Simulation summary

formula  symmetry  system  functional  paramagnetic DMFT band gap [eV]  ratio of the DMFT effective mass to the band mass  coefficient of the T-linear electronic heat capacity per formula unit in DMFT [mJ/(mol K²)]  largest long-lived local moment along one axis in paramagnetic DMFT [μ_B]  maximum root-mean-square z component of the instantaneous local moment in DMFT [μ_B]
Al8Fe4Nb  I4/mmm  j: 0.4, double counting: fixed, bands: pbesol, kelvin: 600  PBEsol+DMFT at 600 K with J = 0.4 eV and a fixed double counting, paramagnetic  0.0  1.69  102.1  0.56  1.75
Pd8Mg  I4/mmm  double counting: following, bands: pbesol, kelvin: 600  PBEsol+DMFT at 600 K, paramagnetic  0.0  1.10  19.2  0.07  0.62